DFT results

formula & space group & system & method & remark & result \\
\hline
a-Si₃₆.₃₆N₁₈.₁₈O₄₅.₄₅ & - & substitutional Cl impurity at the O site, site-to-site average & DFT (r2SCAN) & the same calculation in HSE06 failed its lab check in oxides; a learned potential made the glass & charge-state transition level (+1/0) referenced to the VBM 2.24 eV; charge-state transition level (0/-1) referenced to the VBM 1.97 eV; charge-state transition level (+1/-1) referenced to the VBM 2.11 eV \\
monoclinic PdSe₂ (palladium diselenide) & P2₁/c, #14 & substitutional P impurity at the Se site & hybrid DFT (HSE06) & - & charge-state transition level (+1/0) referenced to the VBM 0.06 eV; charge-state transition level (+1/0) under the CBM 0.98 eV; charge-state transition level (0/-1) referenced to the VBM 0.53 eV; charge-state transition level (0/-1) under the CBM 0.51 eV \\